Calculated properties

Ti$_{2}$S$_{3}$Se (#156) / rev-vdW-DF2 / volume of the unit cell 116.5 Å³ / number of formula units Z 1 / volume per atom 19.42 Å³